DFT results

Within HSE06 hybrid DFT, a P–P defect pair (PGe–PGe) in zinc-blende Si₀.₅Ge₀.₅ (ordered arrangement of the alloy atoms) (remark: P_Ge–P_Ge can rearrange into a lower defect) is found to have a charge-state transition level (2+/1+) referenced to the VBM of 0.84 eV and a charge-state transition level (2+/1+) under the CBM of 0.26 eV.